W₁₀O₃N₁₅ (space group #8) by HSE06 -> HSE06 bulk modulus 284 GPa, HSE06 shear modulus G 196 GPa, modulus of elasticity (HSE06) 477 GPa, specific acoustic impedance 81.3 MRayl
Zn2SnGeN4 (space group Pmn21) by HSE06 -> HSE06 bulk modulus 169 GPa, HSE06 shear modulus G 88 GPa, modulus of elasticity (HSE06) 224 GPa